PBEsol+DMFT gives B2 AlFe an electronic heat capacity coefficient γ of 11.318 mJ/(mol K²).

r2SCAN meta-GGA gives Gd3Rh2Cd3 [P-62m] an energy above hull of 1 meV/atom, a cohesive energy of 3.83 eV/atom, a states at Fermi level of 0.51 per eV per atom, an unenhanced Sommerfeld coefficient of 9.52 mJ/(mol K²) and a density of 9.21 g/cm³.

PBEsol+DMFT predicts that NbPt4Se8Te2 [P3m1] has an electronic heat capacity coefficient γ of 14.85 mJ/(mol K²).

r2SCAN meta-GGA predicts that B4Ir2La2Rh3 [Fmmm] has an energy above hull of 2 meV/atom, a cohesive energy of 6.54 eV/atom, a states at Fermi level of 0.34 per eV per atom, an unenhanced Sommerfeld coefficient of 8.9 mJ/(mol K²), a density of 10.65 g/cm³ and a formation energy with spin-orbit coupling of -0.790 eV/atom.

PBEsol+DMFT gives a sheet of Hf2VSnS8 [P2/m] (1 layer) an electronic heat capacity coefficient γ of 34.51 mJ/(mol K²).

r2SCAN meta-GGA gives Ag2CaF8 [I422] an isochoric heat capacity (50 K) of 56 J/(mol K), an isochoric heat capacity (100 K) of 124 J/(mol K), an isochoric heat capacity (200 K) of 199 J/(mol K), an isochoric heat capacity (298 K) of 232 J/(mol K), an isochoric heat capacity (600 K) of 262 J/(mol K) and an isochoric heat capacity (1000 K) of 270 J/(mol K).

r2SCAN meta-GGA predicts that Mg2Ni3P [P63/mmc] has an energy above hull of 0.0 meV/atom, a cohesive energy of 3.95 eV/atom, a states at Fermi level of 0.58 per eV per atom, an unenhanced Sommerfeld coefficient of 8.16 mJ/(mol K²) and a density of 5.61 g/cm³.

PBEsol+DMFT predicts that SiTaV [P4/nmm] has an electronic heat capacity coefficient γ of 4.071 mJ/(mol K²).